{"formula": "orthorhombic FeNiF4", "sg": "Pnc2", "xc": "HSE06 hybrid DFT", "calculated band gap [eV]": 3.72}
{"formula": "orthorhombic GaAgLa2Se5", "sg": "Cmc2_1", "xc": "HSE06 hybrid DFT", "calculated band gap [eV]": 1.57}